{"compound": "CuAuZn₆", "space_group": "P1̄, No. 2", "method": "r²SCAN", "nearest-neighbour spacing d(Zn–Zn) [angstrom]": 2.48, "shortest Cu–Zn bond length [angstrom]": 2.57, "shortest Au–Zn bond length [angstrom]": 2.70}
{"compound": "Sc₂Zr₂Co₃", "space_group": "I2₁3, No. 199", "method": "r²SCAN", "shortest Sc–Co bond length [angstrom]": 2.50, "shortest Zr–Co bond length [angstrom]": 2.62}
{"compound": "Pr₈C₈Cl₅", "space_group": "P2₁/c, No. 14", "method": "r²SCAN", "nearest-neighbour spacing d(C–C) [angstrom]": 1.34, "shortest Pr–C bond length [angstrom]": 2.42, "shortest Pr–Cl bond length [angstrom]": 2.91}
{"compound": "Rb₃Pu₃SnTe₈", "space_group": "R3̄m, No. 166", "method": "r2SCAN+rVV10", "shortest Sn–Te bond length [angstrom]": 3.04, "shortest Pu–Te bond length [angstrom]": 3.12, "shortest Rb–Te bond length [angstrom]": 3.62}
{"compound": "ErIBr₂", "space_group": "C2/m, No. 12", "method": "r2SCAN+rVV10", "shortest Er–Br bond length [angstrom]": 2.76, "shortest Er–I bond length [angstrom]": 2.99}
{"compound": "Cu₃Si", "space_group": "C2/m, No. 12", "method": "r²SCAN", "shortest Cu–Si bond length [angstrom]": 2.48, "nearest-neighbour spacing d(Cu–Cu) [angstrom]": 2.51}
{"compound": "Li₂SrPaF₈", "space_group": "I4̄, No. 82", "method": "r²SCAN", "shortest Li–F bond length [angstrom]": 1.89, "shortest Pa–F bond length [angstrom]": 2.28, "shortest Sr–F bond length [angstrom]": 2.46}
{"compound": "K₂UO₄", "space_group": "Pbam, No. 55", "method": "r²SCAN", "shortest U–O bond length [angstrom]": 1.91, "shortest K–O bond length [angstrom]": 2.71}
{"compound": "SmGdO₂S", "space_group": "P3m1, No. 156", "method": "r²SCAN", "shortest Gd–O bond length [angstrom]": 2.31, "shortest Sm–O bond length [angstrom]": 2.32, "shortest Gd–S bond length [angstrom]": 2.92}
{"compound": "MnScO₃", "space_group": "P2₁/c, No. 14", "method": "r2SCAN+U", "shortest Mn–O bond length [angstrom]": 1.89, "shortest Sc–O bond length [angstrom]": 2.05}